Calculated properties

With r2SCAN+U, we obtain for Ti3SnO8 (#115) a unit cell volume of 144.6 Å³ and a number of atoms in the cell of 12.
Calculations on AcSBr (P4/nmm) with PET-OMat-S (machine-learned potential) yield a cell volume (Z = 2) of 193.6 Å³.
Calculations on SmRu (#221) with PBE yield a volume of the unit cell (Z = 1) of 41.72 Å³.
Calculations on Al2SeS (P-6m2) with r2SCAN+D3(BJ) yield a unit-cell volume of 186.2 Å³ and a number of atoms in the cell of 8.
With CHGNet 0.3.0 (machine-learned potential), we obtain for CsCl-type YCu a cell volume V (Z = 1) of 41.69 Å³ and a volume per atom of 20.84 Å³.
With PET-OMat-S (machine-learned potential), we obtain for MnPtNi4 (#10) a unit cell volume of 72.22 Å³ and a number of formula units Z of 1.
With r²SCAN, we obtain for Zr3Ni4Al2 (#12) a conventional cell volume (Z = 2) of 280.8 Å³.
With LDA, we obtain for Sr2AuGa3 (P-6m2) a cell volume (6 atoms) of 143.4 Å³.